InAl<sub>2</sub>AsPSb in #5 was studied in TPSS (remark: doubtful: it includes the strain energy of another functional's geometry), where its InAl<sub>2</sub>P<sub>2</sub>Sb–InAl<sub>2</sub>As<sub>2</sub>Sb mixing energy (Imm2 endmembers as reference) equals 0.349 meV/atom.